When monoclinic Pr3GaTe2 (space group C2/m) is calculated with r2SCAN+rVV10, the ρ is 6.55 g/cc, the energy above the convex hull of competing phases is 16 meV/atom and the density of states at the Fermi level is 0.24 per eV per atom. When monoclinic Ba2SnBiAs (space group P2_1/m) (at 300 K) is calculated with r2SCAN+rVV10 (remark: metallic, and in good metals electrons carry most of the heat; the lattice part leaves out scattering by electrons, so may be too high), the a-axis lattice thermal conductivity of a single 100 nm grain is 0.34 W/mK, the κ_L along b in a single 100 nm grain is 0.68 W/mK and the intragrain lattice thermal conductivity along c for a grain size of 100 nm is 0.33 W/mK.